PBEsol gives Sr3Sc3Ge2NbO14 [P321] a volume per atom of 14.0 Å³/atom.